First-principles data

Compound & Space group & Method & Result \\
\hline
Ca$_{4}$S$_{3}$ & R$\bar{3}$m, no. 166 & PET-OMat-S (machine-learned potential) & volume of the conventional unit cell (hexagonal axes) 551.1 Å³; number of atoms in the cell 21 \\
PbSiC & Cm, no. 8 & PBEsol & volume of the conventional unit cell (Z = 4) 259.5 Å³; volume per atom 21.62 Å³ \\